At the r2SCAN level, HfNiZnAl [#216] shows an absorptive part of the interband relative permittivity at 3 eV of 15 and an absorptive part of the interband relative permittivity at 5 eV of 11. According to r2SCAN, SrPd4Sn4 [I4/m] has an absorptive part of the interband relative permittivity at 3 eV of 10 and an absorptive part of the interband relative permittivity at 5 eV of 6.4. According to r2SCAN, BaSr$_2$In$_3$ [#123] has an absorptive part of the interband relative permittivity at 3 eV of 4.7 and an absorptive part of the interband relative permittivity at 5 eV of 4.3. At the r2SCAN level, Sr$_2$CuAu$_2$ [#71] shows an absorptive part of the interband relative permittivity at 0.5 eV of 41, an absorptive part of the interband relative permittivity at 0.75 eV of 31, an absorptive part of the interband relative permittivity at 1 eV of 30, an absorptive part of the interband relative permittivity at 1.25 eV of 21, an absorptive part of the interband relative permittivity at 1.5 eV of 18 and an absorptive part of the interband relative permittivity at 2 eV of 7.2. According to r2SCAN, ZrNiSb [Pnma] has an absorptive part of the interband relative permittivity at 0.5 eV of 47, an absorptive part of the interband relative permittivity at 0.75 eV of 37, an absorptive part of the interband relative permittivity at 1 eV of 23, an absorptive part of the interband relative permittivity at 1.25 eV of 18, an absorptive part of the interband relative permittivity at 1.5 eV of 21 and an absorptive part of the interband relative permittivity at 2 eV of 19. At the r2SCAN+rVV10 level, AuSnTe [#198] shows an absorptive part of the interband relative permittivity at 3 eV of 21 and an absorptive part of the interband relative permittivity at 5 eV of 5.9. At the r2SCAN+rVV10 level, Y$_8$PTe$_4$S$_3$ [#166] shows an absorptive part of the interband relative permittivity at 3 eV of 4.6 and an absorptive part of the interband relative permittivity at 5 eV of 8.1. According to r2SCAN+rVV10, SrZn$_3$Sb$_3$ [#176] has an absorptive part of the interband relative permittivity at 3 eV of 15 and an absorptive part of the interband relative permittivity at 5 eV of 7.4. According to r2SCAN, SrAg$_5$In$_7$ [#44] has an absorptive part of the interband relative permittivity at 3 eV of 10 and an absorptive part of the interband relative permittivity at 5 eV of 2.7. At the r2SCAN level, Sr$_2$CoPdN [#123] shows an absorptive part of the interband relative permittivity at 0.5 eV of 17, an absorptive part of the interband relative permittivity at 0.75 eV of 23, an absorptive part of the interband relative permittivity at 1 eV of 24, an absorptive part of the interband relative permittivity at 1.25 eV of 13, an absorptive part of the interband relative permittivity at 1.5 eV of 13 and an absorptive part of the interband relative permittivity at 2 eV of 16. According to r2SCAN, Zr$_3$InS [#63] has an absorptive part of the interband relative permittivity at 0.5 eV of 48, an absorptive part of the interband relative permittivity at 0.75 eV of 36, an absorptive part of the interband relative permittivity at 1 eV of 28, an absorptive part of the interband relative permittivity at 1.25 eV of 23, an absorptive part of the interband relative permittivity at 1.5 eV of 23 and an absorptive part of the interband relative permittivity at 2 eV of 19. At the r2SCAN level, AgTi$_4$S$_8$ [#12] shows an absorptive part of the interband relative permittivity at 3 eV of 4.5 and an absorptive part of the interband relative permittivity at 5 eV of 8.0. According to r2SCAN, Ta$_2$V$_3$Cr [#166] has an absorptive part of the interband relative permittivity at 0.5 eV of 52, an absorptive part of the interband relative permittivity at 0.75 eV of 40, an absorptive part of the interband relative permittivity at 1 eV of 36, an absorptive part of the interband relative permittivity at 1.25 eV of 38, an absorptive part of the interband relative permittivity at 1.5 eV of 39 and an absorptive part of the interband relative permittivity at 2 eV of 41. According to r2SCAN, ScAuGa [#189] has an absorptive part of the interband relative permittivity at 0.5 eV of 1.5, an absorptive part of the interband relative permittivity at 0.75 eV of 7.9, an absorptive part of the interband relative permittivity at 1 eV of 23, an absorptive part of the interband relative permittivity at 1.25 eV of 44, an absorptive part of the interband relative permittivity at 1.5 eV of 33 and an absorptive part of the interband relative permittivity at 2 eV of 26. At the r2SCAN level, La3Mg2Zn [Cmmm] shows an absorptive part of the interband relative permittivity at 0.5 eV of 43, an absorptive part of the interband relative permittivity at 0.75 eV of 30, an absorptive part of the interband relative permittivity at 1 eV of 34, an absorptive part of the interband relative permittivity at 1.25 eV of 35, an absorptive part of the interband relative permittivity at 1.5 eV of 30 and an absorptive part of the interband relative permittivity at 2 eV of 20. According to r2SCAN, Ag5AsO6 [C2/m] has an absorptive part of the interband relative permittivity at 0.5 eV of 39, an absorptive part of the interband relative permittivity at 0.75 eV of 20, an absorptive part of the interband relative permittivity at 1 eV of 9.6, an absorptive part of the interband relative permittivity at 1.25 eV of 5.9, an absorptive part of the interband relative permittivity at 1.5 eV of 4.1 and an absorptive part of the interband relative permittivity at 2 eV of 2.7. According to r2SCAN, MgPd$_6$As$_2$ [#12] has an absorptive part of the interband relative permittivity at 3 eV of 11 and an absorptive part of the interband relative permittivity at 5 eV of 6.5. According to r2SCAN, Y2Cu2Si3 [Cmcm] has an absorptive part of the interband relative permittivity at 3 eV of 14 and an absorptive part of the interband relative permittivity at 5 eV of 9.4. At the r2SCAN level, BaAg$_2$In [#166] shows an absorptive part of the interband relative permittivity at 3 eV of 5.2 and an absorptive part of the interband relative permittivity at 5 eV of 4.2. At the r2SCAN level, Sr2Pt3CuAl4 [P-4m2] shows an absorptive part of the interband relative permittivity at 3 eV of 4.2 and an absorptive part of the interband relative permittivity at 5 eV of 5.1. At the r2SCAN level, RuSbP [P21/c] shows an absorptive part of the interband relative permittivity at 0.5 eV of 72, an absorptive part of the interband relative permittivity at 0.75 eV of 38, an absorptive part of the interband relative permittivity at 1 eV of 23, an absorptive part of the interband relative permittivity at 1.25 eV of 17, an absorptive part of the interband relative permittivity at 1.5 eV of 13 and an absorptive part of the interband relative permittivity at 2 eV of 12. At the r2SCAN level, Sr$_2$ZrRh$_4$Sb$_3$ [#115] shows an absorptive part of the interband relative permittivity at 3 eV of 11 and an absorptive part of the interband relative permittivity at 5 eV of 6.5. At the r2SCAN level, PtAu$_2$Zn$_8$ [#12] shows an absorptive part of the interband relative permittivity at 0.5 eV of 87, an absorptive part of the interband relative permittivity at 0.75 eV of 56, an absorptive part of the interband relative permittivity at 1 eV of 35, an absorptive part of the interband relative permittivity at 1.25 eV of 25, an absorptive part of the interband relative permittivity at 1.5 eV of 18 and an absorptive part of the interband relative permittivity at 2 eV of 13. At the r2SCAN level, Nb4SiB [P4/mcc] shows an absorptive part of the interband relative permittivity at 0.5 eV of 46, an absorptive part of the interband relative permittivity at 0.75 eV of 43, an absorptive part of the interband relative permittivity at 1 eV of 39, an absorptive part of the interband relative permittivity at 1.25 eV of 35, an absorptive part of the interband relative permittivity at 1.5 eV of 36 and an absorptive part of the interband relative permittivity at 2 eV of 28.